{"compound": "TaWTe4", "space_group": "Cm", "method": "r2SCAN+rVV10", "DOS(E_F) (with SOC) [per eV per atom]": 0.37}
{"compound": "La₆Sn₂TeSe₃", "space_group": "C2/m, #12", "method": "r2SCAN+rVV10", "DOS(E_F) (with SOC) [per eV per atom]": 0.39}
{"compound": "MgRuBi", "space_group": "I4/mmm, #139", "method": "DFT-r2SCAN", "DOS(E_F) (with SOC) [per eV per atom]": 0.46}
{"compound": "MgAu₃Ga", "space_group": "Pmmn, #59", "method": "DFT-r2SCAN", "DOS(E_F) (with SOC) [per eV per atom]": 0.33}
{"compound": "IrPdSi₂", "space_group": "Pmc2₁, #26", "method": "DFT-r2SCAN", "DOS(E_F) (with SOC) [per eV per atom]": 0.20}
{"compound": "Pt₂AgAu", "space_group": "C2/m, #12", "method": "DFT-r2SCAN", "DOS(E_F) (with SOC) [per eV per atom]": 0.44}
{"compound": "LiPuCo₂P₂", "space_group": "P-3m1, #164", "method": "DFT-r2SCAN", "DOS(E_F) (with SOC) [per eV per atom]": 0.44}
{"compound": "Sr₄TiOsO₈", "space_group": "Cmmm, #65", "method": "DFT-r2SCAN", "DOS(E_F) (with SOC) [per eV per atom]": 0.14}
{"compound": "La₄NiIr₃", "space_group": "Pmm2, #25", "method": "DFT-r2SCAN", "DOS(E_F) (with SOC) [per eV per atom]": 0.46, "atomisation energy per atom including spin-orbit effects [eV atom⁻¹]": 5.53}
{"compound": "BaAgAu4", "space_group": "F-43m", "method": "DFT-r2SCAN", "DOS(E_F) (with SOC) [per eV per atom]": 0.49}
{"compound": "CuAu5Zn6", "space_group": "Immm", "method": "DFT-r2SCAN", "DOS(E_F) (with SOC) [per eV per atom]": 0.23}
{"compound": "ScHfCu2", "space_group": "Fm-3m", "method": "DFT-r2SCAN", "DOS(E_F) (with SOC) [per eV per atom]": 0.84, "atomisation energy per atom including spin-orbit effects [eV atom⁻¹]": 4.62}
{"compound": "Hf2TiC3", "space_group": "P-3m1", "method": "DFT-r2SCAN", "DOS(E_F) (with SOC) [per eV per atom]": 0.13, "atomisation energy per atom including spin-orbit effects [eV atom⁻¹]": 7.60}
{"compound": "Hf8N5", "space_group": "P-4m2", "method": "DFT-r2SCAN", "DOS(E_F) (with SOC) [per eV per atom]": 0.44, "atomisation energy per atom including spin-orbit effects [eV atom⁻¹]": 7.02}
{"compound": "Mg₈Au₃Bi₂", "space_group": "Cmmm, #65", "method": "DFT-r2SCAN", "DOS(E_F) (with SOC) [per eV per atom]": 0.20}
{"compound": "Ra₂ZnReO₆", "space_group": "Fm-3m, #225", "method": "DFT-r2SCAN", "DOS(E_F) (with SOC) [per eV per atom]": 0.33}
{"compound": "Nb5SnB2", "space_group": "I4/mcm", "method": "DFT-r2SCAN", "DOS(E_F) (with SOC) [per eV per atom]": 0.42}
{"compound": "Fe2Ir3", "space_group": "R-3m", "method": "DFT-r2SCAN", "DOS(E_F) (with SOC) [per eV per atom]": 0.84, "atomisation energy per atom including spin-orbit effects [eV atom⁻¹]": 5.76}
{"compound": "Sr5Ca2Sn3N2", "space_group": "Cmmm", "method": "DFT-r2SCAN", "DOS(E_F) (with SOC) [per eV per atom]": 0.15}
{"compound": "Cu₂CdSnSe₃S", "space_group": "Cm, #8", "method": "DFT-r2SCAN", "DOS(E_F) (with SOC) [per eV per atom]": 0.011}
{"compound": "Ba₄TiRe₂O₁₂", "space_group": "R-3m, #166", "method": "r2SCAN+U", "DOS(E_F) (with SOC) [per eV per atom]": 0.31}
{"compound": "La₄SnSbTe₂", "space_group": "P2/m, #10", "method": "r2SCAN+rVV10", "DOS(E_F) (with SOC) [per eV per atom]": 0.30}
{"compound": "CuAu₄Al₃", "space_group": "I4/mmm, #139", "method": "DFT-r2SCAN", "DOS(E_F) (with SOC) [per eV per atom]": 0.21}
{"compound": "WRh₂Pt", "space_group": "Ama2, #40", "method": "DFT-r2SCAN", "DOS(E_F) (with SOC) [per eV per atom]": 0.69, "atomisation energy per atom including spin-orbit effects [eV atom⁻¹]": 6.08}
{"compound": "Cu₄Ag₂Au₅", "space_group": "C2/m, #12", "method": "DFT-r2SCAN", "DOS(E_F) (with SOC) [per eV per atom]": 0.27}
{"compound": "Ag2ZrSn", "space_group": "P4/mmm", "method": "DFT-r2SCAN", "DOS(E_F) (with SOC) [per eV per atom]": 0.38}
{"compound": "Zr₄Ir₂In₅", "space_group": "P2/m, #10", "method": "DFT-r2SCAN", "DOS(E_F) (with SOC) [per eV per atom]": 0.37}
{"compound": "Mg₂Au₃Bi", "space_group": "P4/mmm, #123", "method": "DFT-r2SCAN", "DOS(E_F) (with SOC) [per eV per atom]": 0.38}
{"compound": "Ba₂IrO₃", "space_group": "Immm, #71", "method": "DFT-r2SCAN", "DOS(E_F) (with SOC) [per eV per atom]": 0.34}
{"compound": "ZrPt₉Sn₂", "space_group": "P4/mmm, #123", "method": "DFT-r2SCAN", "DOS(E_F) (with SOC) [per eV per atom]": 0.28}
{"compound": "IrPt3", "space_group": "P4/nmm", "method": "DFT-r2SCAN", "DOS(E_F) (with SOC) [per eV per atom]": 1.35, "atomisation energy per atom including spin-orbit effects [eV atom⁻¹]": 5.44}
{"compound": "Pd₄SnB", "space_group": "Cmc2₁, #36", "method": "DFT-r2SCAN", "DOS(E_F) (with SOC) [per eV per atom]": 0.36}